compound & system & method & S (600 K, doping 1e+18 cm⁻³) [μV/K] & S (600 K, doping 1e+19 cm⁻³) [μV/K] & S (600 K, doping 1e+20 cm⁻³) [μV/K] & S (600 K, doping 1e+21 cm⁻³) [μV/K] \\
\hline
olivine-type LiInSiO$_4$ & mobile holes (h⁺) & HSE06 + SOC & 808 & 610 & 412 & 215 \\